Calculated properties

When holes in MgSnF4 in P-1 is calculated with r2SCAN + SOC, the peak relaxation-time-normalized power factor at room temperature is 9.6 ×10¹⁰ W/(m K² s), the peak relaxation-time-normalized power factor at 600 K is 20 ×10¹⁰ W/(m K² s) and the peak relaxation-time-normalized power factor at 900 K is 27 ×10¹⁰ W/(m K² s).
We ran HSE06 + SOC on CB electrons in ordered Cd0.2Zn0.8Te0.8Se0.2 in Imm2 and found that its peak relaxation-time-normalized power factor at room temperature is 1.4 ×10¹⁰ W/(m K² s), its peak relaxation-time-normalized power factor at 600 K is 3.9 ×10¹⁰ W/(m K² s) and its peak relaxation-time-normalized power factor at 900 K is 10 ×10¹⁰ W/(m K² s).
We ran r2SCAN + SOC on CB electrons in YCuMgSe3 (yttrium copper magnesium selenide) in P2_1/m (remark: The undoped crystal's own electrons and holes change the coefficient by 10 μV/K or more up to 10¹⁸ per cm³ at 900 K, and the second set's often at heavier doping and lower temperature too. Those values hang on the gap, and on giving electrons and holes the same relaxation time. r2SCAN usually makes a gap too narrow) and found that its peak relaxation-time-normalized power factor at room temperature is 3.4 ×10¹⁰ W/(m K² s), its peak relaxation-time-normalized power factor at 600 K is 9.1 ×10¹⁰ W/(m K² s) and its peak relaxation-time-normalized power factor at 900 K is 17 ×10¹⁰ W/(m K² s).
We ran HSE06 + SOC on CB electrons in LaAgZnAs2 (lanthanum silver zinc arsenide) in P3m1 and found that its largest ratio of power factor to scattering time at room temperature with a thermopower of at least 100 μV/K in magnitude is 13 ×10¹⁰ W/(m K² s).
We ran HSE06 + SOC on CB electrons in Ba4O3F2 in C2/m and found that its peak relaxation-time-normalized power factor at room temperature is 8.5 ×10¹⁰ W/(m K² s), its peak relaxation-time-normalized power factor at 600 K is 21 ×10¹⁰ W/(m K² s) and its peak relaxation-time-normalized power factor at 900 K is 31 ×10¹⁰ W/(m K² s).
When CB electrons in ordered CuIn0.5Ga0.5S2 in I-42m is calculated with r2SCAN + SOC (remark: The undoped crystal's own electrons and holes change the coefficient by 10 μV/K or more up to 10¹⁸ per cm³ at 900 K, and the second set's often at heavier doping and lower temperature too. Those values hang on the gap, and on giving electrons and holes the same relaxation time. r2SCAN usually makes a gap too narrow. HSE06 gives these bands a gap of 1.42 eV), the peak relaxation-time-normalized power factor at room temperature is 1.4 ×10¹⁰ W/(m K² s), the peak relaxation-time-normalized power factor at 600 K is 5.5 ×10¹⁰ W/(m K² s) and the peak relaxation-time-normalized power factor at 900 K is 14 ×10¹⁰ W/(m K² s).
We ran r2SCAN + SOC on electrons in AgCuIn2Te2Se2 in C2 (remark: The undoped crystal's own electrons and holes change the coefficient by 10 μV/K or more up to 10¹⁸ per cm³ at 600 K and up to 10¹⁹ at 900 K, and the second set's often at heavier doping and lower temperature too. Those values hang on the gap, and on giving electrons and holes the same relaxation time. r2SCAN usually makes a gap too narrow. HSE06 gives these bands a gap of 0.65 eV) and found that its largest ratio of power factor to scattering time at 600 K with a thermopower of at least 100 μV/K in magnitude is 2.1 ×10¹⁰ W/(m K² s) and its largest ratio of power factor to scattering time at 900 K with a thermopower of at least 100 μV/K in magnitude is 5.2 ×10¹⁰ W/(m K² s).
When hole carriers in ordered In0.5Al0.5S in C2/c is calculated with HSE06 + SOC, the peak relaxation-time-normalized power factor at room temperature is 28 ×10¹⁰ W/(m K² s), the peak relaxation-time-normalized power factor at 600 K is 58 ×10¹⁰ W/(m K² s) and the peak relaxation-time-normalized power factor at 900 K is 79 ×10¹⁰ W/(m K² s).
We ran HSE06 + SOC on hole carriers in strontium zincate in P3_121 and found that its peak relaxation-time-normalized power factor at room temperature is 17 ×10¹⁰ W/(m K² s), its peak relaxation-time-normalized power factor at 600 K is 25 ×10¹⁰ W/(m K² s) and its peak relaxation-time-normalized power factor at 900 K is 26 ×10¹⁰ W/(m K² s).
When hole carriers in ordered Hg0.5Cd0.5Se in P3m1 is calculated with r2SCAN + SOC (remark: The undoped crystal's own electrons and holes change the coefficient by 10 μV/K or more up to 10¹⁹ per cm³ at 300 K, up to 10¹⁹ at 600 K and up to 10²⁰ at 900 K, and the second set's often at heavier doping and lower temperature too. Those values, of which some even have their sign reversed, hang on the gap, and on giving electrons and holes the same relaxation time. r2SCAN usually makes a gap too narrow. HSE06 gives these bands a gap of 0.47 eV), the largest ratio of power factor to scattering time at room temperature with a thermopower of at least 100 μV/K in magnitude is 5.0 ×10¹⁰ W/(m K² s) and the largest ratio of power factor to scattering time at 600 K with a thermopower of at least 100 μV/K in magnitude is 18 ×10¹⁰ W/(m K² s).
We ran HSE06 + SOC on hole carriers in Ca3SnH2 (calcium tin hydride) in Cmcm and found that its peak relaxation-time-normalized power factor at room temperature is 8.2 ×10¹⁰ W/(m K² s), its peak relaxation-time-normalized power factor at 600 K is 22 ×10¹⁰ W/(m K² s) and its peak relaxation-time-normalized power factor at 900 K is 34 ×10¹⁰ W/(m K² s).
We ran HSE06 + SOC on holes in CsCd(NO2)3 in R3 and found that its peak relaxation-time-normalized power factor at room temperature is 25 ×10¹⁰ W/(m K² s), its peak relaxation-time-normalized power factor at 600 K is 44 ×10¹⁰ W/(m K² s) and its peak relaxation-time-normalized power factor at 900 K is 58 ×10¹⁰ W/(m K² s).
When holes in BiGaO2S in P4mm is calculated with HSE06 + SOC, the peak relaxation-time-normalized power factor at room temperature is 39 ×10¹⁰ W/(m K² s), the peak relaxation-time-normalized power factor at 600 K is 93 ×10¹⁰ W/(m K² s) and the peak relaxation-time-normalized power factor at 900 K is 130 ×10¹⁰ W/(m K² s).
When CB electrons in thallium monofluoride in Pbcm is calculated with HSE06 + SOC, the peak relaxation-time-normalized power factor at room temperature is 11 ×10¹⁰ W/(m K² s), the peak relaxation-time-normalized power factor at 600 K is 30 ×10¹⁰ W/(m K² s) and the peak relaxation-time-normalized power factor at 900 K is 53 ×10¹⁰ W/(m K² s).
When hole carriers in Cu2HgSnTe3Se in Cm is calculated with HSE06 + SOC, the largest ratio of power factor to scattering time at room temperature with a thermopower of at least 100 μV/K in magnitude is 3.8 ×10¹⁰ W/(m K² s) and the largest ratio of power factor to scattering time at 600 K with a thermopower of at least 100 μV/K in magnitude is 18 ×10¹⁰ W/(m K² s).
We ran HSE on hole carriers in CsTbS2 (cesium terbium sulfide) in R-3m and found that its peak relaxation-time-normalized power factor at room temperature is 11 ×10¹⁰ W/(m K² s), its peak relaxation-time-normalized power factor at 600 K is 35 ×10¹⁰ W/(m K² s) and its peak relaxation-time-normalized power factor at 900 K is 60 ×10¹⁰ W/(m K² s).